Calculated properties

r2SCAN+rVV10 run on AsSF in P2₁/m finished: first-neighbor distance r(As–F) = 1.80 Å, first-neighbor distance r(As–S) = 2.25 Å
DFT-r2SCAN run on Y₂PtS in R3̄m finished: first-neighbor distance r(Y–Pt) = 2.83 Å, first-neighbor distance r(Y–S) = 2.87 Å
r2SCAN+rVV10 run on C₆H₁₆N₄O₆ in P2₁/c finished: first-neighbor distance r(H–N) = 1.04 Å, first-neighbor distance r(C–H) = 1.09 Å, first-neighbor distance r(O–N) = 1.24 Å
DFT-r2SCAN run on Ti₃Ga₅ in Pmmm finished: first-neighbor distance r(Ti–Ga) = 2.67 Å, first-neighbor distance r(Ga–Ga) = 2.70 Å
DFT-r2SCAN run on Sr₅Tl₃ in I4/mcm finished: first-neighbor distance r(Tl–Tl) = 3.05 Å, first-neighbor distance r(Sr–Tl) = 3.46 Å
DFT-r2SCAN run on Hf10FeSb5 in I422 finished: first-neighbor distance r(Fe–Sb) = 2.78 Å, first-neighbor distance r(Hf–Hf) = 2.78 Å, first-neighbor distance r(Hf–Fe) = 2.84 Å, first-neighbor distance r(Hf–Sb) = 2.90 Å
r2SCAN+rVV10 run on C₁₄H₁₀ClN₃O₃S in P1̄ finished: first-neighbor distance r(C–S) = 1.68 Å, first-neighbor distance r(C–Cl) = 1.73 Å
DFT-r2SCAN run on La₃Zn₄Sn₄ in C2/m finished: first-neighbor distance r(Zn–Sn) = 2.63 Å, first-neighbor distance r(La–Zn) = 3.11 Å
DFT-r2SCAN run on Sr₂MnPd₃Sb₄ in P4̄m2 finished: first-neighbor distance r(Pd–Sb) = 2.68 Å, first-neighbor distance r(Mn–Sb) = 2.74 Å, first-neighbor distance r(Sr–Sb) = 3.51 Å
DFT-r2SCAN run on PdAg3 in Pm-3m finished: first-neighbor distance r(Pd–Ag) = 2.86 Å
DFT-r2SCAN run on FeCo4Pt in P6/mmm finished: first-neighbor distance r(Co–Co) = 2.34 Å, first-neighbor distance r(Fe–Pt) = 2.52 Å
r2SCAN+rVV10 run on C12H14N4 in P-1 finished: first-neighbor distance r(H–N) = 1.03 Å, first-neighbor distance r(C–H) = 1.08 Å, first-neighbor distance r(C–N) = 1.30 Å, first-neighbor distance r(C–C) = 1.38 Å
DFT-r2SCAN run on Zn₃SeS₂ in Cc finished: first-neighbor distance r(Zn–S) = 2.33 Å, first-neighbor distance r(Zn–Se) = 2.43 Å
r2SCAN+rVV10 run on C₂₂H₂₀N₂O₁₈U₂ in P1̄ finished: first-neighbor distance r(H–O) = 1.00 Å, first-neighbor distance r(N–H) = 1.02 Å, first-neighbor distance r(H–C) = 1.08 Å, first-neighbor distance r(C–O) = 1.22 Å, first-neighbor distance r(C–C) = 1.38 Å, first-neighbor distance r(U–O) = 1.79 Å
DFT-r2SCAN run on La2Zr2O5S2 in I4/mmm finished: first-neighbor distance r(Zr–O) = 1.95 Å, first-neighbor distance r(La–O) = 2.60 Å, first-neighbor distance r(La–S) = 2.97 Å
DFT-r2SCAN run on Tl₂AgF₈ in C2/m finished: first-neighbor distance r(Ag–F) = 2.02 Å, first-neighbor distance r(Tl–F) = 2.16 Å